Computed values

Calculations on L-Mg2NF with r2SCAN yield an avg. Bader vol. (Mg) of 5.0 Å3, an avg. Bader vol. (N) of 19.8 Å3 and an avg. Bader vol. (F) of 14.0 Å3.
With r2SCAN, we obtain for monoclinic Zr2Mn3Fe (C2, no. 5) an avg. Bader vol. (Zr) of 15.5 Å3, an avg. Bader vol. (Mn) of 15.9 Å3 and an avg. Bader vol. (Fe) of 16.6 Å3.
With r2SCAN+rVV10, we obtain for rhombohedral Na2AgSbI6 (R3, no. 146) an avg. Bader vol. (Na) of 10.1 Å3, an avg. Bader vol. (Ag) of 21.0 Å3, an avg. Bader vol. (Sb) of 23.5 Å3 and an avg. Bader vol. (I) of 49.0 Å3.
Calculations on cubic MnCoPtGa (F-43m, no. 216) with r2SCAN yield an avg. Bader vol. (Mn) of 10.1 Å3, an avg. Bader vol. (Co) of 12.1 Å3, an avg. Bader vol. (Pt) of 19.9 Å3 and an avg. Bader vol. (Ga) of 11.4 Å3.
Calculations on Na3VO2(HIO6)·5H2O (P-1) with r2SCAN+rVV10 yield an avg. Bader vol. (Na) of 8.4 Å3, an avg. Bader vol. (V) of 6.8 Å3, an avg. Bader vol. (H) of 1.8 Å3, an avg. Bader vol. (I) of 8.6 Å3 and an avg. Bader vol. (O) of 16.7 Å3.
With r2SCAN, we obtain for monoclinic RhInSn3 (C2/m, no. 12) an avg. Bader vol. (Rh) of 20.7 Å3, an avg. Bader vol. (In) of 22.3 Å3 and an avg. Bader vol. (Sn) of 25.1 Å3.
With r2SCAN+rVV10, we obtain for orthorhombic Cs2NpTe3 (Cmcm, no. 63) an avg. Bader vol. (Cs) of 42.7 Å3, an avg. Bader vol. (Np) of 26.7 Å3 and an avg. Bader vol. (Te) of 55.4 Å3.
Calculations on tetragonal BaSnSb2 (I4/mcm, no. 140) with r2SCAN+rVV10 yield an avg. Bader vol. (Ba) of 27.7 Å3, an avg. Bader vol. (Sn) of 27.3 Å3 and an avg. Bader vol. (Sb) of 39.4 Å3.